Lu1 P5 Y4 (I4/m, #87) by LAK → reflectance at 589 nm 35.49 %, refractive index at 589 nm 3.313, extinction coefficient at 589 nm 1.393, refractive index at 193 nm 2.014, extinction coefficient at 193 nm 1.975
Co2 Mg1 Ta1 (Fm-3m, #225) by DFT (r2SCAN) → reflectance at 589 nm 53.08 %, refractive index at 589 nm 4.705, extinction coefficient at 589 nm 2.750, refractive index at 193 nm 1.022, extinction coefficient at 193 nm 1.849
Ag4 Cd1 O8 Zn1 (F-43m, #216), at the lattice parameters of Cu4ZnCdO8 by DFT-PBEsol (remark: doubtful: the cells may be in different spin or electronic states, so their differences needn't come from the stated change) → reflectance at 589 nm 37.53 %, refractive index at 589 nm 2.859, extinction coefficient at 589 nm 1.848, refractive index at 193 nm 1.129, extinction coefficient at 193 nm 0.727
Cu2GeP2 (I-42d) by DFT (r2SCAN) → reflectance at 589 nm 47.30 %, refractive index at 589 nm 5.074, extinction coefficient at 589 nm 1.273, refractive index at 193 nm 1.639, extinction coefficient at 193 nm 2.397
Nb5 Pd2 V5 (Pmmm, #47), superlattice with 1/1 periodicity by OFR2 → reflectance at 589 nm 63.00 %, refractive index at 589 nm 2.977, extinction coefficient at 589 nm 4.046, refractive index at 193 nm 0.870, extinction coefficient at 193 nm 2.572
PtMn2Ni2 (P4/m), 1 + 1 superlattice by DFT (r2SCAN) → reflectance at 589 nm 53.68 %, extinction coefficient at 589 nm 3.151, refractive index at 193 nm 1.213, extinction coefficient at 193 nm 1.848
ZrSi2 (zirconium disilicide) (Cmcm, #63), uniaxial strain ε = +2.25% along [100] by DFT (r2SCAN) → reflectance at 589 nm 52.98 %, refractive index at 589 nm 4.301, extinction coefficient at 589 nm 2.913, refractive index at 193 nm 1.692, extinction coefficient at 193 nm 2.985; vs observed: unstrained ZrSi2 (Cmcm): refractive index = 3.544
Au1 In4 Mg4 Pd3 Zr4 (P-43m, #215) by DFT-PBEsol → reflectance at 589 nm 46.81 %, refractive index at 589 nm 2.873, extinction coefficient at 589 nm 2.570, refractive index at 193 nm 1.231, extinction coefficient at 193 nm 2.503
Ag3 Al4 Ba2 Li1 (P-4m2, #115), at the lattice parameters of Ba2LiAg3Sn4 by DFT-PBEsol → reflectance at 589 nm 66.59 %, refractive index at 589 nm 1.423, extinction coefficient at 589 nm 3.342, refractive index at 193 nm 0.662, extinction coefficient at 193 nm 1.401
FeAg3F7 (Cmmm) by DFT-PBEsol → reflectance at 589 nm 1.654 %, refractive index at 589 nm 1.196, extinction coefficient at 589 nm 0.205, refractive index at 193 nm 1.614, extinction coefficient at 193 nm 0.475
Cr1 O4 Rb3 (I-42m, #121) by DFT-PBEsol → reflectance at 589 nm 10.09 %, refractive index at 589 nm 1.931, extinction coefficient at 589 nm 0.013, refractive index at 193 nm 1.918, extinction coefficient at 193 nm 1.079
Ga5 N3 Se3 (Pmm2, #25) by DFT-PBEsol → reflectance at 589 nm 29.51 %, refractive index at 589 nm 3.282, extinction coefficient at 589 nm 0.536, refractive index at 193 nm 2.066, extinction coefficient at 193 nm 2.125